DFT results

Q: What does DFT (r2SCAN) give for tetragonal La2SnSi2 in P4/mbm, tetragonal?
A: The mean atoms-in-molecules (AIM) charge on La is 1.38 e, the mean atoms-in-molecules (AIM) charge on Sn is -0.52 e and the mean atoms-in-molecules (AIM) charge on Si is -1.12 e.

Task: estimate the DFT (r2SCAN) result for TbCoGa in Pnma.
Answer: mean atoms-in-molecules (AIM) charge on Tb 1.38 e, mean atoms-in-molecules (AIM) charge on Co -0.89 e and mean atoms-in-molecules (AIM) charge on Ga -0.49 e

Task: estimate the r2SCAN+rVV10 result for trigonal RbHg2UCl6 in P-3m1, trigonal.
Answer: mean atoms-in-molecules (AIM) charge on Rb 0.86 e, mean atoms-in-molecules (AIM) charge on Hg 0.03 e, mean atoms-in-molecules (AIM) charge on U 2.49 e and mean atoms-in-molecules (AIM) charge on Cl -0.57 e

Q: What does DFT (r2SCAN) give for Al2O3 in Pbca?
A: The mean atoms-in-molecules (AIM) charge on Al is 2.59 e and the mean atoms-in-molecules (AIM) charge on O is -1.73 e.

Q: What does DFT (r2SCAN) give for rhombohedral LaIrSi2 in R-3m, rhombohedral?
A: The mean atoms-in-molecules (AIM) charge on La is 1.50 e, the mean atoms-in-molecules (AIM) charge on Ir is -2.02 e and the mean atoms-in-molecules (AIM) charge on Si is 0.26 e.

Q: What does r2SCAN+U give for tetragonal CrHfTaO6 in P42nm, tetragonal?
A: The mean atoms-in-molecules (AIM) charge on Cr is 1.93 e, the mean atoms-in-molecules (AIM) charge on Hf is 2.75 e, the mean atoms-in-molecules (AIM) charge on Ta is 3.06 e and the mean atoms-in-molecules (AIM) charge on O is -1.29 e.

Q: What does r2SCAN+rVV10 give for Cs3Sc2CrTe6 in C2/m?
A: The mean atoms-in-molecules (AIM) charge on Cs is 0.74 e, the mean atoms-in-molecules (AIM) charge on Sc is 1.72 e, the mean atoms-in-molecules (AIM) charge on Cr is 1.09 e and the mean atoms-in-molecules (AIM) charge on Te is -1.12 e.

Q: What does DFT (r2SCAN) give for hexagonal VNiGa in P-62m, hexagonal?
A: The mean atoms-in-molecules (AIM) charge on V is 0.95 e, the mean atoms-in-molecules (AIM) charge on Ni is -0.74 e and the mean atoms-in-molecules (AIM) charge on Ga is -0.21 e.

Q: What does r2SCAN+rVV10 give for K2Ac2NpS6 in C2/m?
A: The mean atoms-in-molecules (AIM) charge on K is 0.82 e, the mean atoms-in-molecules (AIM) charge on Ac is 2.06 e, the mean atoms-in-molecules (AIM) charge on Np is 2.07 e and the mean atoms-in-molecules (AIM) charge on S is -1.31 e.

Q: What does r2SCAN+U give for rhombohedral MnW3(PO4)6 in R3, rhombohedral?
A: The mean atoms-in-molecules (AIM) charge on Mn is 1.70 e, the mean atoms-in-molecules (AIM) charge on W is 3.15 e, the mean atoms-in-molecules (AIM) charge on P is 3.90 e and the mean atoms-in-molecules (AIM) charge on O is -1.44 e.

Q: What does DFT (r2SCAN) give for orthorhombic LaYCuSi3 in Fmmm, orthorhombic?
A: The mean atoms-in-molecules (AIM) charge on La is 1.41 e, the mean atoms-in-molecules (AIM) charge on Y is 1.68 e, the mean atoms-in-molecules (AIM) charge on Cu is -0.75 e and the mean atoms-in-molecules (AIM) charge on Si is -0.78 e.

Q: What does r2SCAN+U give for monoclinic Fe2Te4O11 in P21/c, monoclinic?
A: The mean atoms-in-molecules (AIM) charge on Fe is 1.96 e, the mean atoms-in-molecules (AIM) charge on Te is 2.41 e and the mean atoms-in-molecules (AIM) charge on O is -1.23 e.